Computed values

Q: What does r²SCAN give for Rh2FeSi [Cmcm]?
A: The interband imaginary permittivity ε″ at 0.5 eV is 36, the interband imaginary permittivity ε″ at 0.75 eV is 27, the interband imaginary permittivity ε″ at 1 eV is 24, the interband imaginary permittivity ε″ at 1.25 eV is 29, the interband imaginary permittivity ε″ at 1.5 eV is 27 and the interband imaginary permittivity ε″ at 2 eV is 22.

Q: What does DD-RSH-CAM give for a vacant Se site (Va_Se) in K2ThSeS2 [No. 12] (remark: further charges may be stable)?
A: The charge-state transition level (+2/+1) referenced to the VBM is 2.68 eV, the charge-state transition level (+2/+1) under the CBM is 1.80 eV, the charge-state transition level (+1/0) referenced to the VBM is 3.57 eV and the donor ionization energy (+1/0) is 0.90 eV.

Task: estimate the HSE result for a vacant O site (Va_O) in β-CaB4O7 (site 2a at 0 0.78 0.6).
Answer: charge-state transition level (+2/0) referenced to the VBM 4.01 eV, charge-state transition level (+2/0) under the CBM 4.58 eV, acceptor ionization energy (0/-1) 5.93 eV, charge-state transition level (0/-1) under the CBM 2.66 eV, charge-state transition level (-1/-2) referenced to the VBM 6.14 eV and charge-state transition level (-1/-2) under the CBM 2.45 eV

Task: estimate the r²SCAN result for Ba2Ag(BO3)2 [C2/m] (at 600 K).
Answer: upper cut-off frequency enclosing 50% of the integrated spectral thermal conductivity κ(ω) 50 1/cm and upper cut-off frequency enclosing 90% of the integrated spectral thermal conductivity κ(ω) 262 1/cm

Task: estimate the r²SCAN result for strontium silver aluminum germanide (Sr2Ag3AlGe4) [No. 115].
Answer: unscreened free-electron (Drude) plasma energy 4.44 eV, minimum unscreened plasma energy over polarizations 1.68 eV, lowest bulk plasmon energy 13.13 eV, total solar absorptance of an opaque surface 45 %, visible light transmittance of a 10 nm film 30 % and bandwidth of hyperbolic dispersion 0.30 eV

Q: What does BEEF-vdW give for the (010) surface of Ta-Mo compound Ta3Mo [No. 11] (9.2 Å film)?
A: The electron work function is 4.9 eV.

Q: What does r²SCAN give for the Gd/InAlP2(001) interface?
A: The interfacial energy per unit area (γ_int) is -2.85 J/m^2.

Q: What does r2SCAN+rVV10 give for BaFeP [P4/nmm]?
A: The net magnetization is 0.0 μB per atom.

Task: estimate the r²SCAN result for TlTi2OTe2 [No. 123].
Answer: bulk elastic modulus 50 GPa

Q: What does GGA-PBEsol give for the Ca-Ag compound CaAg2 [No. 74]?
A: The DOS within ~0.2 eV of EF is 0.374 states/eV per atom, the Drude plasma energy ħω_p averaged over directions is 5.165 eV and the orientationally averaged ρλ figure of merit is 15.11 10⁻¹⁶ Ω m².

Q: What does OFR2 give for the Pt-Fe-Ni compound PtFe6Ni7 [No. 123] (at 1.5 GPa)?
A: The net magnetization is 1.5 μB per atom.

Q: What does r²SCAN give for LiSrP3O9 [No. 2]?
A: The ratio of bulk modulus to shear modulus is 1.58, the P-wave velocity VP is 5.41 km/s, the transverse acoustic velocity is 3.17 km/s, the Debye velocity is 3.52 km/s, the TD is 451 K and the κ_min is 1.2 W/(m K).